{"compound": "RbSn2", "space_group": "P63/mmc, No. 194", "method": "r²SCAN", "magnetic moment [μB/formula unit]": 0.00}
{"compound": "SrZnNF", "space_group": "R-3m, No. 166", "method": "r²SCAN", "magnetic moment per formula unit [μB]": 0.00}